{"formula": "rhombohedral Cs₃Ag₃Sb₂", "sg": "R3̄m", "xc": "DFT-PBEsol", "bulk modulus [GPa]": 18}
{"formula": "C11H12O2S2", "sg": "P21", "xc": "r²SCAN+rVV10", "bulk modulus [GPa]": 11}
{"formula": "orthorhombic NiZrSnS₃", "sg": "Cmcm", "xc": "r²SCAN+rVV10", "bulk modulus [GPa]": 41}
{"formula": "orthorhombic Ca₂Rh₂Cu", "sg": "Immm", "xc": "DFT (r2SCAN)", "bulk modulus [GPa]": 84}
{"formula": "rhombohedral YSc₂Au₄Zn", "sg": "R3̄m", "xc": "DFT (r2SCAN)", "bulk modulus [GPa]": 94}
{"formula": "tetragonal Cs₂Ag₂F₅", "sg": "P4/mmm", "xc": "r²SCAN+rVV10", "bulk modulus [GPa]": 47}
{"formula": "cubic LaCu₃Ta₂Tc₂O₁₂", "sg": "Pn3̄", "xc": "r²SCAN+U", "bulk modulus [GPa]": 200}
{"formula": "monoclinic RuRhPt₆", "sg": "C2/m", "xc": "DFT (r2SCAN)", "bulk modulus [GPa]": 259}
{"formula": "rhombohedral Y₃Pt₇Au₂", "sg": "R3̄m", "xc": "DFT (r2SCAN)", "bulk modulus [GPa]": 175}
{"formula": "orthorhombic MgTiTa₂N₄", "sg": "Pmma", "xc": "DFT (r2SCAN)", "bulk modulus [GPa]": 296}
{"formula": "orthorhombic LiTa₂Se₄", "sg": "Pnnm", "xc": "r²SCAN+rVV10", "bulk modulus [GPa]": 58}
{"formula": "cubic AuTi₂S₄", "sg": "Fd3̄m", "xc": "DFT (r2SCAN)", "bulk modulus [GPa]": 98}